DFT results

- Sc6Mg2O (Fm-3m): r2SCAN lowest optical phonon at the zone centre (negative if imaginary) 60.36 cm⁻¹, mean linear thermal expansion coefficient at 300 K 10.61 10⁻⁶/K, mean Grüneisen parameter at 300 K 1.126, heat capacity at constant pressure at 300 K 214.47 J/(mol K), entropy at 298.15 K 260.01 J/(mol K)
- Sc3S (Cmcm): PBEsol lowest optical phonon at the zone centre (negative if imaginary) 132.5 cm⁻¹, mean linear thermal expansion coefficient at 300 K 11.78 10⁻⁶/K, mean Grüneisen parameter at 300 K 1.327, heat capacity at constant pressure at 300 K 96.00 J/(mol K), entropy at 298.15 K 115.16 J/(mol K)
- Ni2LaSi2 (I4/mmm): PET-OMAD-S (machine-learned potential) lowest optical phonon at the zone centre (negative if imaginary) 118.0 cm⁻¹, mean linear thermal expansion coefficient at 300 K 12.01 10⁻⁶/K, mean Grüneisen parameter at 300 K 1.768, heat capacity at constant pressure at 300 K 116.10 J/(mol K), entropy at 298.15 K 150.70 J/(mol K)
- tricopper germanide (Cu3Ge) (Pm-3m): r2SCAN lowest optical phonon at the zone centre (negative if imaginary) 139.5 cm⁻¹, mean linear thermal expansion coefficient at 300 K 18.48 10⁻⁶/K, mean Grüneisen parameter at 300 K 2.450, heat capacity at constant pressure at 300 K 100.20 J/(mol K), entropy at 298.15 K 142.60 J/(mol K)